First-principles data

## ScRh$_4$Si$_2$ (space group Pnma), (410)-oriented surface
RPBE results
RPBE ΔE$_{ads}$(*H): -0.88 eV
ΔE_CO* (RPBE): -1.974 eV
H adsorption energy minus CO adsorption energy (RPBE): 1.10 eV

## Cs$_4$Au$_7$Sn$_2$ (space group R$\bar{3}$m), (10$\bar{1}$1)-oriented surface
RPBE results
remark: relaxed again to a volume 11% larger than its try's
RPBE ΔE$_{ads}$(*H): -0.40 eV